Simulation summary

| crystal | space group | functional | result |
|---|---|---|---|
| hexagonal Ga3Ca | P63/mmc | r²SCAN | electrons per atom (filled shells, Ga 4s) 1.2; band centre from the Fermi level (filled shells, Ga 4s) -5.54 eV; electrons per atom (filled shells, Ga 4p) 2.2; band centre from the Fermi level (filled shells, Ga 4p) -3.08 eV |
| LiBeInBr4 | P21/m | r²SCAN+rVV10 | electrons per atom (filled shells, In 5s) 1.9; band centre from the valence band top (filled shells, In 5s) -2.11 eV; electrons per atom (filled shells, In 5p) 0.7; electrons per atom (filled shells, Br 4p) 5.4; band centre from the valence band top (filled shells, Br 4p) -2.21 eV |
| orthorhombic barium tartrate (C4H4BaO6) | P212121 | r²SCAN+rVV10 | electrons per atom (filled shells, Ba 5p) 6.0; band centre from the valence band top (filled shells, Ba 5p) -10.13 eV; electrons per atom (filled shells, H 1s) 0.5; band centre from the valence band top (filled shells, H 1s) -5.76 eV; electrons per atom (filled shells, C 2p) 2.2; band centre from the valence band top (filled shells, C 2p) -5.52 eV |
| tetragonal Al4InCu3La2 | P-4m2 | r²SCAN | electrons per atom (filled shells, In 5s) 1.0; band centre from the Fermi level (filled shells, In 5s) -6.41 eV; electrons per atom (filled shells, In 5p) 2.4; band centre from the Fermi level (filled shells, In 5p) -3.15 eV; electrons per atom (filled shells, Al 3p) 2.3; band centre from the Fermi level (filled shells, Al 3p) -2.59 eV |
| tetragonal SnAu4BaSb2 | P4/mmm | r²SCAN+rVV10 | electrons per atom (filled shells, Ba 5p) 6.0; band centre from the Fermi level (filled shells, Ba 5p) -13.99 eV; electrons per atom (filled shells, Au 5d) 9.7; band centre from the Fermi level (filled shells, Au 5d) -4.73 eV; electrons per atom (filled shells, Sn 5s) 1.7; band centre from the Fermi level (filled shells, Sn 5s) -7.44 eV |
| orthorhombic BiIn5Ca2 | Pbam | r²SCAN | electrons per atom (filled shells, In 5s) 1.4; band centre from the Fermi level (filled shells, In 5s) -5.03 eV; electrons per atom (filled shells, In 5p) 2.1; band centre from the Fermi level (filled shells, In 5p) -2.81 eV; electrons per atom (filled shells, Bi 6s) 1.8; band centre from the Fermi level (filled shells, Bi 6s) -10.92 eV |
| tetragonal sodium tetrathiovanadate (Na3VS4) | P-421c | r²SCAN | electrons per atom (filled shells, V 3d) 3.7; band centre from the valence band top (filled shells, V 3d) -2.31 eV; electrons per atom (filled shells, S 3p) 4.8; band centre from the valence band top (filled shells, S 3p) -1.74 eV |
| tetragonal AlPt2CeSi | P4/nmm | r²SCAN | electrons per atom (filled shells, Al 3p) 2.1; band centre from the Fermi level (filled shells, Al 3p) -3.19 eV; electrons per atom (filled shells, Si 3p) 2.8; band centre from the Fermi level (filled shells, Si 3p) -4.06 eV |
| orthorhombic Sn2Ga3Ni5 | Cmcm | r²SCAN | electrons per atom (filled shells, Sn 5s) 1.4; band centre from the Fermi level (filled shells, Sn 5s) -8.13 eV; electrons per atom (filled shells, Sn 5p) 2.8; band centre from the Fermi level (filled shells, Sn 5p) -4.07 eV |
| tetragonal InCo4Sc5 | P4/mmm | r²SCAN | electrons per atom (filled shells, In 5p) 2.5; band centre from the Fermi level (filled shells, In 5p) -2.56 eV |
| SbS | P-3m1 | r²SCAN+rVV10 | electrons per atom (filled shells, Sb 5s) 1.9; band centre from the Fermi level (filled shells, Sb 5s) -8.85 eV; electrons per atom (filled shells, Sb 5p) 2.6; electrons per atom (filled shells, S 3p) 4.6; band centre from the Fermi level (filled shells, S 3p) -3.79 eV |
| monoclinic PtCoNd2O6 | P21/c | r²SCAN+U | electrons per atom (filled shells, O 2p) 4.9; band centre from the valence band top (filled shells, O 2p) -3.22 eV |
| triclinic C10H4I2O3 | P-1 | r²SCAN+rVV10 | electrons per atom (filled shells, C 2p) 2.5; band centre from the valence band top (filled shells, C 2p) -5.43 eV; electrons per atom (filled shells, H 1s) 0.7; band centre from the valence band top (filled shells, H 1s) -6.28 eV; electrons per atom (filled shells, O 2p) 4.3; band centre from the valence band top (filled shells, O 2p) -4.21 eV |
| Tl2Ba2CaCu2O8 | I4/mmm | r²SCAN+U | electrons per atom (filled shells, Tl 6s) 1.0; band centre from the valence band top (filled shells, Tl 6s) -6.88 eV; electrons per atom (filled shells, Tl 6p) 0.7; band centre from the valence band top (filled shells, Tl 6p) -4.44 eV; electrons per atom (filled shells, Ba 5p) 5.9; band centre from the valence band top (filled shells, Ba 5p) -11.62 eV |
| monoclinic SnAuAs2 | C2/m | r²SCAN | electrons per atom (filled shells, Au 5d) 9.5; band centre from the Fermi level (filled shells, Au 5d) -5.26 eV; electrons per atom (filled shells, Sn 5s) 1.7; band centre from the Fermi level (filled shells, Sn 5s) -6.91 eV; electrons per atom (filled shells, Sn 5p) 2.4; band centre from the Fermi level (filled shells, Sn 5p) -3.58 eV |
| tetragonal AuAg2SiTe4 | I-42m | r²SCAN+rVV10 | electrons per atom (filled shells, Ag 4d) 9.8; band centre from the Fermi level (filled shells, Ag 4d) -4.22 eV; electrons per atom (filled shells, Au 5d) 9.7; band centre from the Fermi level (filled shells, Au 5d) -3.91 eV; electrons per atom (filled shells, Si 3p) 2.5; electrons per atom (filled shells, Te 5s) 1.8 |
| tetragonal SnAl2Y | P4/mmm | r²SCAN | electrons per atom (filled shells, Y 4d) 2.5; band centre from the Fermi level (filled shells, Y 4d) -2.77 eV; electrons per atom (filled shells, Al 3p) 1.9; band centre from the Fermi level (filled shells, Al 3p) -3.52 eV; electrons per atom (filled shells, Sn 5s) 1.3; band centre from the Fermi level (filled shells, Sn 5s) -7.78 eV |
| monoclinic Bi2La4PTe | P2/m | r²SCAN+rVV10 | electrons per atom (filled shells, La 5d) 2.0; electrons per atom (filled shells, La 4f) 0.2; band centre from the Fermi level (filled shells, La 4f) -1.86 eV; electrons per atom (filled shells, Bi 6s) 1.6; band centre from the Fermi level (filled shells, Bi 6s) -10.62 eV; electrons per atom (filled shells, Bi 6p) 3.7 |
| cubic PtMoTi2 | Fm-3m | r²SCAN | electrons per atom (filled shells, Ti 3d) 2.8; band centre from the Fermi level (filled shells, Ti 3d) -2.36 eV; electrons per atom (filled shells, Mo 4d) 5.6; band centre from the Fermi level (filled shells, Mo 4d) -1.95 eV; electrons per atom (filled shells, Pt 5d) 8.8; band centre from the Fermi level (filled shells, Pt 5d) -4.77 eV |
| cubic stannic sulfide (SnS2) | Fd-3m | r²SCAN | electrons per atom (filled shells, Sn 5s) 1.2; band centre from the valence band top (filled shells, Sn 5s) -7.41 eV; electrons per atom (filled shells, Sn 5p) 2.0; electrons per atom (filled shells, S 3p) 4.5; band centre from the valence band top (filled shells, S 3p) -1.83 eV |
| orthorhombic ZnPtSc3 | Cmcm | r²SCAN | electrons per atom (filled shells, Sc 3d) 1.9; band centre from the Fermi level (filled shells, Sc 3d) -1.73 eV; electrons per atom (filled shells, Pt 5d) 9.0; band centre from the Fermi level (filled shells, Pt 5d) -3.77 eV; electrons per atom (filled shells, Zn 3d) 9.9; band centre from the Fermi level (filled shells, Zn 3d) -7.43 eV |
| triclinic C26H16N8O4 | P-1 | r²SCAN+rVV10 | electrons per atom (filled shells, N 2p) 3.5; band centre from the valence band top (filled shells, N 2p) -4.54 eV |
| rhombohedral Pu3PaTl3S8 | R-3m | r²SCAN+rVV10 | electrons per atom (filled shells, Pu 6d) 2.0; electrons per atom (filled shells, Pu 5f) 5.3; band centre from the valence band top (filled shells, Pu 5f) -1.14 eV; electrons per atom (filled shells, S 3p) 4.5; band centre from the valence band top (filled shells, S 3p) -3.51 eV |
| tetragonal Pd7YTe2 | I4/mmm | r²SCAN | electrons per atom (filled shells, Te 5p) 4.1; band centre from the Fermi level (filled shells, Te 5p) -4.89 eV |
| orthorhombic Pb2LiSbSe4 | Imma | r²SCAN+rVV10 | electrons per atom (filled shells, Se 4p) 4.6; band centre from the Fermi level (filled shells, Se 4p) -2.77 eV |
| La3NiAl2O9 | P-3m1 | r²SCAN+U | electrons per atom (filled shells, La 5d) 1.1; band centre from the Fermi level (filled shells, La 5d) -3.43 eV; electrons per atom (filled shells, La 4f) 0.2; band centre from the Fermi level (filled shells, La 4f) -2.41 eV; electrons per atom (filled shells, Ni 3d) 8.0; band centre from the Fermi level (filled shells, Ni 3d) -3.67 eV |
| tetragonal Ga2InTe4 | I-42m | r²SCAN+rVV10 | electrons per atom (filled shells, In 5s) 1.1; band centre from the Fermi level (filled shells, In 5s) -7.24 eV; electrons per atom (filled shells, In 5p) 1.7; electrons per atom (filled shells, Ga 4s) 1.3; band centre from the Fermi level (filled shells, Ga 4s) -7.30 eV; electrons per atom (filled shells, Ga 4p) 1.8 |
| CaFe2In3 | Cmcm | r²SCAN | electrons per atom (filled shells, Fe 3d) 6.7; band centre from the Fermi level (filled shells, Fe 3d) -2.56 eV; electrons per atom (filled shells, In 5s) 1.2; band centre from the Fermi level (filled shells, In 5s) -6.02 eV; electrons per atom (filled shells, In 5p) 2.6; band centre from the Fermi level (filled shells, In 5p) -2.97 eV |
| monoclinic Mg3Ag2I8 | C2/m | r²SCAN+rVV10 | electrons per atom (filled shells, Ag 4d) 9.9; band centre from the valence band top (filled shells, Ag 4d) -2.78 eV; electrons per atom (filled shells, I 5p) 5.6; band centre from the valence band top (filled shells, I 5p) -1.83 eV |
| triclinic VO(SeO3)·H2O | P-1 | r²SCAN+U+rVV10 | electrons per atom (filled shells, V 3d) 3.0; band centre from the valence band top (filled shells, V 3d) -3.03 eV; electrons per atom (filled shells, H 1s) 0.3; band centre from the valence band top (filled shells, H 1s) -8.03 eV; electrons per atom (filled shells, Se 4p) 2.0; band centre from the valence band top (filled shells, Se 4p) -6.02 eV |
| trigonal thallium hexafluorogermanate (Tl2GeF6) | P-3m1 | r²SCAN | electrons per atom (filled shells, Tl 6s) 1.9; band centre from the valence band top (filled shells, Tl 6s) -1.23 eV; electrons per atom (filled shells, Tl 6p) 0.4; band centre from the valence band top (filled shells, Tl 6p) -2.94 eV; electrons per atom (filled shells, Ge 4s) 0.5; band centre from the valence band top (filled shells, Ge 4s) -7.35 eV |
| orthorhombic Al10Pd2La | Fmmm | r²SCAN | electrons per atom (filled shells, Al 3p) 2.1; band centre from the Fermi level (filled shells, Al 3p) -4.16 eV |